Calculated properties

Within MACE-MPA-0 (machine-learned potential), CuInSiTe4 [I-4, No. 82] is found to have a volume of 32.3 Å³ per atom.